Simulation summary

1. CuAu-I-type GaSb0.5As0.5: GGA-PBE unit-cell volume (4 atoms) 107.7 Å³, volume per atom 26.93 Å³
2. ordered GeTe0.25S0.75 (space group R3m): MACE-MPA-0 (machine-learned potential) unit-cell volume (hexagonal axes, 24 atoms) 611.2 Å³
3. Ni6In2N (space group Fm-3m): GGA-PBEsol unit-cell volume 421.8 Å³, number of formula units Z 4
4. OsInO4 (space group P21/c): HSE (remark: doubtful) unit-cell volume (12 atoms) 140.6 Å³
5. Ru3Co2Ni (space group P3m1): GGA-PBEsol unit-cell volume 72.57 Å³, number of formula units Z 1
6. Sc5Au4Tl (space group R-3m): r²SCAN unit-cell volume (hexagonal axes) 602.1 Å³, number of atoms in the cell 30
7. Zr2SSe3 (space group P3m1): MACE-MPA-0+D3(BJ) (machine-learned potential) unit-cell volume 143.8 Å³, number of formula units Z 1
8. Ca2ZnCdO4 (space group P-42m): GGA-PBE unit-cell volume 128.0 Å³, number of atoms in the cell 8
9. Be2SnGeP4 (space group I-4): r²SCAN unit-cell volume 298.9 Å³, number of formula units Z 2, volume per atom 18.68 Å³
10. BiNp2O2 (space group I4/mmm): GGA-PBE unit-cell volume 202.2 Å³, number of formula units Z 2
11. K2O (space group P42/mnm): GGA-PBEsol unit-cell volume (Z = 2) 152.4 Å³, volume per atom 25.40 Å³
12. CaMg3F8 (space group Pm-3m): GGA-PBE unit-cell volume 135.1 Å³, number of formula units Z 1
13. K2Ni(CO3)2 (space group C2/m): r²SCAN unit-cell volume 259.6 Å³, number of formula units Z 2
14. Nb3CoAl3Ga2 (space group P-62m): GGA-PBEsol unit-cell volume (Z = 1) 136.0 Å³, volume per atom 15.11 Å³
15. BeCrVO4 (space group Pnma): r²SCAN unit-cell volume 255.6 Å³, number of atoms in the cell 28, volume per atom 9.130 Å³
16. Fe3AlSiGe (space group P4/mmm): PET-OMat-S (machine-learned potential) unit-cell volume 136.3 Å³, number of formula units Z 2